Computed values

Calculations on TiWRe (Cmcm, no. 63) with r2SCAN meta-GGA yield a field gradient Vzz (Re) of 6.92 ×10²¹ V/m², a field gradient's asymmetry (Re) of 0.53, a quadrupole coupling size (Re) of 325 MHz and a highest NQR line (Re) of 92.8 MHz.

Calculations on Sc₂CuAl (Amm2, no. 38) with r2SCAN meta-GGA yield a field gradient Vzz (Cu) of 4.69 ×10²¹ V/m², a field gradient's asymmetry (Cu) of 0.20, a quadrupole coupling size (Cu) of 25.0 MHz, a highest NQR line (Cu) of 12.6 MHz, a field gradient Vzz (Al) of 3.00 ×10²¹ V/m² and a field gradient's asymmetry (Al) of 0.15.

With HSE06 hybrid DFT, we obtain for Cl_C-Mg_Si in 4H-carborundum a binding energy (positive if they attract) (Cl_C(+3) + Mg_Si(-2) → Cl_C–Mg_Si(+1)) of 3.81 eV, a binding energy (positive if they attract) (Cl_C(+2) + Mg_Si(-2) → Cl_C–Mg_Si(0)) of 3.16 eV and a binding energy (positive if they attract) (Cl_C(+1) + Mg_Si(-2) → Cl_C–Mg_Si(-1)) of 2.55 eV.

Calculations on amorphous Si68Sr24B8 oxynitride with 59% N with r2SCAN meta-GGA (remark: a learned potential made the glass) yield a static dielectric constant of 8.850.

Calculations on HfZrCu (P4/mmm, no. 123) with r2SCAN meta-GGA yield a wavelength (dip in reflectance) of 560 nm and a reflectance (dip in reflectance) of 52 %.

Calculations on Sc₅C (R3̄m, no. 166) with r2SCAN meta-GGA yield a density of 3.02 g/cm³, an energy above competing phases of 38 meV/atom, a cohesive energy of 4.88 eV/atom and a states at Fermi level of 0.72 per eV per atom.

With optB88-vdW, we obtain for a (110)-oriented surface of cesium hexachloroselenate(IV) (Fm3̄m, no. 225) (slab thickness = 3.6 Å) a calculated smallest direct gap of 3.166 eV.

With r2SCAN meta-GGA, we obtain for HfZr₂Au (P4/mmm, no. 123) an absorption of a small sphere in water (400 to 700 nm) of 16 μm²/μm³ and an absorption of a small sphere in water (700 to 1350 nm) of 3.8 μm²/μm³.

Calculations on MgMoNi₆ (P4/mmm, no. 123) with r2SCAN meta-GGA yield a colour CIELAB (L*) of 86, a colour CIELAB (a*) of 0.00, a colour CIELAB (b*) of 0.00 and a colour CIELAB (C*) of 0.00.

Calculations on CsLiHgF₆ (P3m1, no. 156) with r2SCAN+rVV10 (remark: doubtful: it includes the strain energy of another functional's geometry) yield a formation energy of -1.89 eV/atom.

With r2SCAN meta-GGA, we obtain for Sr₄Cu₃Al (Pmm2, no. 25) a states at the Fermi level of 0.73 per eV per atom.

Calculations on Zr₄PdGe (P4/mcc, no. 124) with r2SCAN meta-GGA yield a states at the Fermi level per eV per atom of its element (Zr 4d) of 0.82, a states at the Fermi level per eV per atom of its element (Pd 4d) of 0.13, a states at the Fermi level per eV per atom of its element (Ge 4s) of 0.016 and a states at the Fermi level per eV per atom of its element (Ge 4p) of 0.13.